Calculated properties

DFT (r2SCAN) predicts that CmCl3 (P63/m) (at 600 K) has a frequency below which heat is carried (50%) of 37 cm-1 and a frequency below which heat is carried (90%) of 161 cm-1.
DFT (r2SCAN) predicts that Na5Al(PO4)2F2 (P-3) (at 300 K) has a frequency below which heat is carried (50%) of 53 cm-1 and a frequency below which heat is carried (90%) of 235 cm-1.
DFT (r2SCAN) gives Zr3Ni3Sb4 (I-43d) (at 600 K) a frequency below which heat is carried (50%) of 56 cm-1 and a frequency below which heat is carried (90%) of 126 cm-1.
r²SCAN+U gives LaFeTeO6 (P-31c) (600 K) a frequency below which heat is carried (50%) of 63 cm-1 and a frequency below which heat is carried (90%) of 272 cm-1.
DFT (r2SCAN) predicts that zinc chromate (Cmcm) (600 K) has a frequency below which heat is carried (50%) of 72 cm-1 and a frequency below which heat is carried (90%) of 228 cm-1.
DFT (r2SCAN) predicts that HoPS (Pnma) (300 K) has a frequency below which heat is carried (50%) of 70 cm-1 and a frequency below which heat is carried (90%) of 152 cm-1.
r²SCAN+rVV10 gives magnesium gallium selenide (R-3m) (600 K) a frequency below which heat is carried (50%) of 54 cm-1 and a frequency below which heat is carried (90%) of 100 cm-1.
DFT (r2SCAN) gives Mg2BN2Br (C2/c) (300 K) a frequency below which heat is carried (50%) of 85 cm-1 and a frequency below which heat is carried (90%) of 318 cm-1.